DFT results

compound  symmetry  method  remark  result
Cs<sub>2</sub>Cr<sub>3</sub>Se<sub>4</sub>  #42  DFT (PBE)  -  unit cell volume 1108 Å³; number of formula units Z 4
Ti<sub>3</sub>Au<sub>5</sub>  #123  MACE-MPA-0 (machine-learned potential)  -  unit cell volume 138.1 Å³; number of formula units Z 1; volume per atom 17.27 Å³
zircon-type LuPO4  I41/amd  AM05  -  unit cell volume 277.2 Å³; number of atoms in the cell 24
Mg(OH)2  Pmn21  r2SCAN meta-GGA  -  unit cell volume (Z = 2) 76.70 Å³
PbGe8C  R3m  DFT (PBEsol)  -  unit cell volume (hexagonal axes, Z = 3) 663.9 Å³
POFCl<sub>2</sub>  #14  r²SCAN+D3(BJ)  -  unit cell volume (20 atoms) 412.0 Å³
CoAuAs<sub>2</sub>S<sub>2</sub>  #4  PET-OMat-S (machine-learned potential)  -  unit cell volume 206.9 Å³; number of atoms in the cell 12
Ir9Si  P4/m  r2SCAN meta-GGA  -  unit cell volume (10 atoms) 140.3 Å³
Pt<sub>12</sub>CoNi<sub>2</sub>  #87  SevenNet-l3i5 (machine-learned potential)  -  unit cell volume 445.2 Å³; number of atoms in the cell 30
GaAlNP  P3m1  r2SCAN meta-GGA  -  unit cell volume (4 atoms) 60.33 Å³
monoclinic Fe<sub>4</sub>Al<sub>13</sub>  -  DFT (PBE)  -  unit cell volume 1468 Å³; number of atoms in the cell 102; volume per atom 14.39 Å³
CsAgO  I4/mmm  optB88-vdW  -  unit cell volume (Z = 8) 665.4 Å³; volume per atom 27.72 Å³
zinc blende cadmium oxide  -  DFT-LDA  -  unit cell volume (8 atoms) 123.8 Å³; volume per atom 15.47 Å³
Co<sub>3</sub>Ni<sub>2</sub>Si<sub>10</sub>  #71  DFT (PBE)  -  unit cell volume 388.3 Å³; number of atoms in the cell 30
NbPF  #65  DFT (PBEsol)  -  unit cell volume (Z = 4) 189.8 Å³
HoTeH  #187  PET-OMat-S (machine-learned potential)  not the ground state  unit cell volume (3 atoms) 57.71 Å³
LiNb<sub>2</sub>O<sub>5</sub>  #62  r2SCAN meta-GGA  -  unit cell volume (32 atoms) 429.1 Å³; volume per atom 13.41 Å³
MnNbP<sub>2</sub>O<sub>6</sub>  #1  r²SCAN+U+rVV10  -  unit cell volume 984.8 Å³; number of atoms in the cell 80
TlHgSbBr<sub>6</sub>  #149  DFT (PBEsol)  -  unit cell volume 316.1 Å³; number of atoms in the cell 9
CaMgSb  #139  PET-OMat-S (machine-learned potential)  -  unit cell volume 323.6 Å³; number of atoms in the cell 12; volume per atom 26.97 Å³
Tl<sub>2</sub>CdTiS<sub>4</sub>  #121  DFT (PBEsol)  -  unit cell volume (Z = 2) 380.2 Å³
thallium(III) chloride  #63  r²SCAN+rVV10  -  unit cell volume (16 atoms) 408.0 Å³
BeCd<sub>2</sub>HgS<sub>4</sub>  #6  revPBE  -  unit cell volume 187.7 Å³; number of formula units Z 1
Na<sub>2</sub>CoGaO<sub>4</sub>  #12  DFT (PBEsol)  -  unit cell volume 156.4 Å³; number of atoms in the cell 16